First-principles data

V4C2N [No. 5], compare: mixture
functional: LDA against the same mixture
ΔE_LDA vs. competing-phase mixture: 30 meV/atom

NdCuO2 [R-3m], compare: mixture
functional: LDA against the same mixture
ΔE_LDA vs. competing-phase mixture: 75 meV/atom

BaHgSn [No. 194], compare: mixture
functional: LDA against the same mixture
ΔE_LDA vs. competing-phase mixture: -11 meV/atom

cubic Laves phase YCo2, compare: mixture
functional: LDA against the same mixture
ΔE_LDA vs. competing-phase mixture: -52 meV/atom

K3CuMo2O8 [No. 15], compare: mixture
functional: LDA against the same mixture
ΔE_LDA vs. competing-phase mixture: 56 meV/atom

FeAl3 [P42/mnm], compare: mixture
functional: LDA against the same mixture
ΔE_LDA vs. competing-phase mixture: -27 meV/atom

perchlorate of potash [No. 62], compare: mixture
functional: LDA against the same mixture
ΔE_LDA vs. competing-phase mixture: -109 meV/atom